When C2H8AgN2O4Re [P-1] is calculated with r2SCAN+rVV10, the mdh* is 3.2 m_0, the NV (300 K) is 1.4e+20 cm⁻³ and the energy separation between the two highest valence bands is 0.65 eV.
We ran r2SCAN+rVV10 on CH₃KO₄S [P2₁/c] and found that its mdh* is 12 m_0, its NV (300 K) is 1e+21 cm⁻³ and its energy separation between the two highest valence bands is 0.00 eV.
We ran r2SCAN+rVV10 on RhBr₃ [C2/m] and found that its mdh* is 2.3 m_0, its NV (300 K) is 8.5e+19 cm⁻³ and its energy separation between the two highest valence bands is 0.15 eV.
When C₂H₅N₄O₃PZn [P2₁/c] is calculated with r2SCAN+rVV10, the mdh* is 12 m_0, the NV (300 K) is 1.1e+21 cm⁻³ and the energy separation between the two highest valence bands is 0.00 eV.
When Ca₂P₂S₆ [C2/m] is calculated with r2SCAN+rVV10, the mdh* is 5.5 m_0, the NV (300 K) is 3.2e+20 cm⁻³ and the energy separation between the two highest valence bands is 0.00 eV.
When C₂₀H₃₂Ag₂N₆O₆P₂ [P-1] is calculated with r2SCAN+rVV10, the mdh* is 3.9 m_0, the NV (300 K) is 2e+20 cm⁻³ and the energy separation between the two highest valence bands is 0.10 eV.
We ran r2SCAN+rVV10 on CeS₃ [Cmcm] and found that its mdh* is 3.5 m_0, its NV (300 K) is 1.6e+20 cm⁻³ and its energy separation between the two highest valence bands is 0.28 eV.
We ran r2SCAN+rVV10 on Zr₂Te₄O₁₁Br₂ [P-1] and found that its mdh* is 0.84 m_0, its NV (300 K) is 1.9e+19 cm⁻³ and its energy separation between the two highest valence bands is 0.31 eV.